Calculated properties

DFT-r2SCAN gives B2 CoAl in Pm-3m a cell volume (2 atoms) of 22.50 Å³. r2SCAN+rVV10 gives ZnTiF6·6H2O in R-3, rhombohedral a cell volume (hexagonal axes) of 748.8 Å³ and a number of atoms in the cell of 78.